Calculated properties

Compound, Symmetry, System, Method, Remark, Result, expt.
AgBO2, "I-42d, #122", -, r²SCAN, -, Cv(50 K) 14.0 J/(mol K); Cv(100 K) 28.8 J/(mol K); Cv(200 K) 50.0 J/(mol K); Cv(298 K) 66.0 J/(mol K); Cv(600 K) 87.6 J/(mol K); Cv(1000 K) 94.8 J/(mol K), -
MnCu2GeS4, "I-42m, #121", -, r²SCAN, -, Cv(50 K) 52.0 J/(mol K); Cv(100 K) 105.6 J/(mol K); Cv(200 K) 161.6 J/(mol K); Cv(298 K) 180.0 J/(mol K); Cv(600 K) 194.4 J/(mol K); Cv(1000 K) 197.6 J/(mol K), -
Au2RhMg, "I4/mmm, #139", -, r²SCAN, -, energy above the ground-state hull 101 meV/atom; cohesive energy Ec 3.78 eV per atom; electronic density of states at the Fermi level N(EF) 0.71 per eV per atom; γ_band 6.68 mJ/(mol K²); theoretical density 13.28 g/cm³; energy of formation including the spin-orbit interaction -0.297 eV per atom, -
Rh2CoMn, "P4/mmm, #123", -, r²SCAN, -, energy above the ground-state hull 20 meV/atom; cohesive energy Ec 4.91 eV per atom; electronic density of states at the Fermi level N(EF) 0.62 per eV per atom; γ_band 5.88 mJ/(mol K²); theoretical density 9.77 g/cm³, -
BiNaF6, "R-3, #148", -, r²SCAN, -, Cv(50 K) 52.0 J/(mol K); Cv(100 K) 100.0 J/(mol K); Cv(200 K) 148.0 J/(mol K); Cv(298 K) 170.4 J/(mol K); Cv(600 K) 191.2 J/(mol K); Cv(1000 K) 196.0 J/(mol K), -
ZrHfSb, "Pnma, #62", -, r²SCAN, -, energy above the ground-state hull 3 meV/atom; cohesive energy Ec 5.51 eV per atom; electronic density of states at the Fermi level N(EF) 0.75 per eV per atom; γ_band 5.28 mJ/(mol K²); theoretical density 9.72 g/cm³; energy of formation including the spin-orbit interaction -0.647 eV per atom, -
Ba5IrAu2, C2/c, -, r²SCAN, -, energy above the ground-state hull 34 meV/atom; cohesive energy Ec 3.50 eV per atom; electronic density of states at the Fermi level N(EF) 0.54 per eV per atom; γ_band 10.16 mJ/(mol K²); theoretical density 6.69 g/cm³; energy of formation including the spin-orbit interaction -0.463 eV per atom, -
Ni3P, -, "slab model of the (001) surface, about 10 Å thick, with Co for the outermost Ni", PBEsol+DMFT, -, γel 16.740 mJ/(mol K²), -
amorphous Zr51Si49 oxide, -, -, r2SCAN+rVV10, a learned potential made the glass, vibrational entropy at 300 K 2.01 k_B per atom; vibrational zero-point energy 85.6 meV/atom, -
Cr2CuSrO8, "P-1, #2", -, r²SCAN, -, Cv(50 K) 50 J/(mol K); Cv(100 K) 110 J/(mol K); Cv(200 K) 181 J/(mol K); Cv(298 K) 220 J/(mol K); Cv(600 K) 270 J/(mol K); Cv(1000 K) 288 J/(mol K), -
Pr4O8PCl, "Pmn21, #31", -, r²SCAN, -, phonon entropy Sph(50 K) 36 J/(mol K); phonon entropy Sph(100 K) 104 J/(mol K); phonon entropy Sph(200 K) 228 J/(mol K); phonon entropy Sph(298 K) 328 J/(mol K); phonon entropy Sph(600 K) 536 J/(mol K); phonon entropy Sph(1000 K) 706 J/(mol K), -
Co2PdNi, P-6m2, "(11-20) surface, 5.1 Å film", PBEsol+DMFT, -, γel 171.72 mJ/(mol K²), -
SnGa3Au4Sr2, "P-4m2, #115", -, r²SCAN, -, energy above the ground-state hull 4 meV/atom; cohesive energy Ec 3.53 eV per atom; electronic density of states at the Fermi level N(EF) 0.39 per eV per atom; γ_band 9.1 mJ/(mol K²); theoretical density 9.62 g/cm³; energy of formation including the spin-orbit interaction -0.639 eV per atom, -
LiTiO5As, "Pnma, #62", -, r²SCAN, -, phonon entropy Sph(50 K) 7.2 J/(mol K); phonon entropy Sph(100 K) 31.2 J/(mol K); phonon entropy Sph(200 K) 89.6 J/(mol K); phonon entropy Sph(298 K) 140.8 J/(mol K); phonon entropy Sph(600 K) 256.0 J/(mol K); phonon entropy Sph(1000 K) 351.2 J/(mol K), -
Ga2ZnRuSc4(10-10) slab, "R-3m, #166", 4.0 Å film, PBEsol+DMFT, -, γel 19.704 mJ/(mol K²), -
rock-salt YN, -, -, r²SCAN, -, Cv(50 K) 5.2 J/(mol K); Cv(100 K) 17.8 J/(mol K); Cv(200 K) 34.4 J/(mol K); Cv(298 K) 41.4 J/(mol K); Cv(600 K) 47.4 J/(mol K); Cv(1000 K) 49.0 J/(mol K), heat capacity 39.3 J/(mol K) (298 K)
NiZrAs, "Cmcm, #63", -1.6% biaxial strain in the (001) plane, PBEsol+DMFT, -, γel 5.316 mJ/(mol K²), -
Bi6Zn2Ru8O27, C2, -, r²SCAN, -, energy above the ground-state hull 44 meV/atom; cohesive energy Ec 4.56 eV per atom; electronic density of states at the Fermi level N(EF) 0.13 per eV per atom; γ_band 13.3 mJ/(mol K²); theoretical density 8.14 g/cm³; energy of formation including the spin-orbit interaction -1.163 eV per atom, -
Pd8Mn2P, "Immm, #71", -, r²SCAN, -, energy above the ground-state hull 60 meV/atom; cohesive energy Ec 4.29 eV per atom; electronic density of states at the Fermi level N(EF) 0.32 per eV per atom; γ_band 8.2 mJ/(mol K²); theoretical density 9.97 g/cm³, -
Rh3Co3W2, "Pm, #6", -, r²SCAN, -, energy above the ground-state hull 63 meV/atom; cohesive energy Ec 5.89 eV per atom; electronic density of states at the Fermi level N(EF) 0.56 per eV per atom; γ_band 10.48 mJ/(mol K²); theoretical density 13.64 g/cm³; energy of formation including the spin-orbit interaction -0.078 eV per atom, -
Zr5Sb3Se, "P63/mcm, #193", -, r²SCAN, -, energy above the ground-state hull 33 meV/atom; cohesive energy Ec 5.25 eV per atom; electronic density of states at the Fermi level N(EF) 0.61 per eV per atom; γ_band 12.96 mJ/(mol K²); theoretical density 7.71 g/cm³; energy of formation including the spin-orbit interaction -0.955 eV per atom, -
C49 HfSi2, -, -, r²SCAN, -, Cv(50 K) 11.1 J/(mol K); Cv(100 K) 32.4 J/(mol K); Cv(200 K) 57.0 J/(mol K); Cv(298 K) 65.7 J/(mol K); Cv(600 K) 72.3 J/(mol K); Cv(1000 K) 73.8 J/(mol K), heat capacity 66.53 J/(mol K) (298.15 K)
NiPt5, -, "slab model of the (010) surface, about 12 Å thick", PBEsol+DMFT, -, γel 31.050 mJ/(mol K²), -
Rh9LaBa2, "R-3m, #166", -, r²SCAN, -, cohesive energy Ec 4.98 eV per atom; electronic density of states at the Fermi level N(EF) 0.92 per eV per atom; γ_band 25.9 mJ/(mol K²); theoretical density 9.82 g/cm³, -
RuAlCo8Ni6, "I4/mmm, #139", -, PBEsol+DMFT, -, γel 204.6 mJ/(mol K²), -
Sn3Pt12Co, "P4/mmm, #123", -, r²SCAN, -, energy above the ground-state hull 11 meV/atom; cohesive energy Ec 5.48 eV per atom; electronic density of states at the Fermi level N(EF) 0.48 per eV per atom; γ_band 18.1 mJ/(mol K²); theoretical density 18.02 g/cm³; energy of formation including the spin-orbit interaction -0.282 eV per atom, -
In2AgSr, "Cmcm, #63", -, r²SCAN, -, energy above the ground-state hull 23 meV/atom; cohesive energy Ec 2.81 eV per atom; electronic density of states at the Fermi level N(EF) 0.32 per eV per atom; γ_band 3.04 mJ/(mol K²); theoretical density 6.78 g/cm³, -
Zn2Ni6Ge(10-10) slab, "P-62m, #189", 5.9 Å film, PBEsol+DMFT, -, γel 31.284 mJ/(mol K²), -
AlFeMoLi, "F-43m, #216", -, r²SCAN, -, energy above the ground-state hull 148 meV/atom; cohesive energy Ec 3.91 eV per atom; electronic density of states at the Fermi level N(EF) 0.04 per eV per atom; γ_band 0.44 mJ/(mol K²); theoretical density 6.29 g/cm³, -
Sr2Ir2GaGe, P4mm, -, r²SCAN, -, energy above the ground-state hull 16 meV/atom; cohesive energy Ec 4.73 eV per atom; electronic density of states at the Fermi level N(EF) 0.49 per eV per atom; γ_band 6.90 mJ/(mol K²); theoretical density 8.33 g/cm³; energy of formation including the spin-orbit interaction -0.616 eV per atom, -
TiGeO4, Cmmm, -, harmonic phonons in HSE06 (as a correction to r2SCAN's), -, "HSE06 vibrational entropy S_vib at 298 K 87.6 J/(mol K); heat capacity at 298 K in the harmonic approximation (HSE06) 105.6 J/(mol K); first phononic band gap edge ratio ω_top/ω_bottom from HSE06 (1 when there is no gap) 1; ω_max(Γ) (HSE06, no LO-TO splitting) 841 1/cm; HSE06 most negative phonon frequency (0 if no imaginary modes) 0 1/cm; lowest zone-center optical phonon frequency (HSE06, imaginary shown as negative) 123 1/cm", -
PtVTiS6, "Cm, #8", -, PBEsol+DMFT, -, γel 36.108 mJ/(mol K²), -